DFT results

Task: estimate the r²SCAN result for K3NaBe2F8 (P-3m1).
Answer: energy separation between the two highest valence bands 0.00 eV

Task: estimate the r²SCAN result for Tl3TbAs2O6 (P-3m1, No. 164).
Answer: energy separation between the two highest valence bands 0.04 eV

Task: estimate the r2SCAN+rVV10 result for C14H10Cl2O2 (P-1, No. 2).
Answer: energy separation between the two highest valence bands 0.09 eV

Task: estimate the r²SCAN result for LiNbRuSn (F-43m, No. 216).
Answer: energy separation between the two highest valence bands 0.00 eV

Task: estimate the r2SCAN+rVV10 result for TlLaSeS (R3m, No. 160).
Answer: energy separation between the two highest valence bands 0.93 eV

Task: estimate the r²SCAN result for Cs2NaBrF6 (I4/mmm, No. 139).
Answer: energy separation between the two highest valence bands 0.00 eV

Q: What does r2SCAN+rVV10 give for Na3PmBi2Te6 (C2/m)?
A: The energy separation between the two highest valence bands is 0.11 eV.

Q: What does r²SCAN give for Li2BeCl4 (I-42m, No. 121)?
A: The energy separation between the two highest valence bands is 0.07 eV.

Q: What does r2SCAN+rVV10 give for Cs2NaBiBr6 (Fm-3m)?
A: The energy separation between the two highest valence bands is 0.21 eV.

Task: estimate the r²SCAN result for SrTa2N4 (Cmcm, No. 63).
Answer: energy separation between the two highest valence bands 0.00 eV

Task: estimate the r2SCAN+rVV10 result for TeSe2O6 (R3, No. 146).
Answer: energy separation between the two highest valence bands 1.97 eV

Q: What does r2SCAN+rVV10 give for Pb(AsF6)2 (P-4m2, No. 115)?
A: The energy separation between the two highest valence bands is 0.38 eV.

Q: What does r²SCAN give for TlSb(AsO4)2 (P-3)?
A: The energy separation between the two highest valence bands is 0.75 eV.

Task: estimate the r2SCAN+rVV10 result for BaHgSbH (P3m1).
Answer: energy separation between the two highest valence bands 0.00 eV

Task: estimate the r²SCAN result for Na6Hf2O7 (P-1, No. 2).
Answer: energy separation between the two highest valence bands 0.01 eV

Q: What does r²SCAN give for RbHg2O2 (P-1, No. 2)?
A: The energy separation between the two highest valence bands is 0.12 eV.

Q: What does r2SCAN+rVV10 give for Cd(SH)2 (P-1, No. 2)?
A: The energy separation between the two highest valence bands is 0.27 eV.

Task: estimate the r²SCAN result for SrInAsO (P6_3mc, No. 186).
Answer: energy separation between the two highest valence bands 0.00 eV

Q: What does r2SCAN+rVV10 give for CsLaFeZr6Cl18 (P-31c, No. 163)?
A: The energy separation between the two highest valence bands is 0.00 eV.

Task: estimate the r2SCAN+rVV10 result for KZnAsCl6 (P312).
Answer: energy separation between the two highest valence bands 0.70 eV

Task: estimate the r²SCAN result for Fr2Tl3F5 (C2/m, No. 12).
Answer: energy separation between the two highest valence bands 0.20 eV

Task: estimate the r2SCAN+rVV10 result for CsTlZn2Cl8 (R-3, No. 148).
Answer: energy separation between the two highest valence bands 0.00 eV

Q: What does r2SCAN+rVV10 give for C10H10F2N2O4 (P2_1, No. 4)?
A: The energy separation between the two highest valence bands is 0.00 eV.

Q: What does r²SCAN give for SnGeO3 (C2/c, No. 15)?
A: The energy separation between the two highest valence bands is 0.25 eV.

Task: estimate the r2SCAN+rVV10 result for C14H8Cu2N6O (C2/c, No. 15).
Answer: energy separation between the two highest valence bands 0.00 eV

Task: estimate the r2SCAN+rVV10 result for Rb2Pt(OH)6 (P-3).
Answer: energy separation between the two highest valence bands 0.09 eV

Q: What does r2SCAN+rVV10 give for C10H6CdN10O6 (C2/c, No. 15)?
A: The energy separation between the two highest valence bands is 0.00 eV.

Task: estimate the r2SCAN+rVV10 result for Ca4BiSbS (I4mm, No. 107).
Answer: energy separation between the two highest valence bands 0.15 eV

Q: What does r²SCAN give for RbZn4(BO3)3 (P2/c)?
A: The energy separation between the two highest valence bands is 0.00 eV.

Task: estimate the r²SCAN result for SrWO4 (P4/nbm, No. 125).
Answer: energy separation between the two highest valence bands 0.00 eV

Q: What does r²SCAN give for K2Na3AuO4 (C2/m, No. 12)?
A: The energy separation between the two highest valence bands is 0.10 eV.

Task: estimate the r²SCAN result for RbBC4N4 (I4_1/a, No. 88).
Answer: energy separation between the two highest valence bands 0.00 eV